| compound | space group | theory | r2SCAN Eg w/o SOC [eV] |
|---|---|---|---|
| monoclinic C₃H₁₆N₆O₂S₃ | C2/c, monoclinic | DFT-r2SCAN | 4.01 |
| trigonal LaO₆SbZr | P3̄1c, trigonal | DFT-r2SCAN | 4.30 |